First-principles data

r²SCAN+rVV10 predicts that EuGe3I8 in P3m1 has a net moment of 7.00 μB/formula unit.